Compound & Theory & Remark & n-type SBH [eV] & p-type SBH [eV] \\
\hline
V(100) contact to Ba$_2$ZrO$_4$(001) & r2SCAN+rVV10 with HSE06 band edges & this method failed a lab check: a barrier's change between two metals on one substrate & 0.312 & 4.30 \\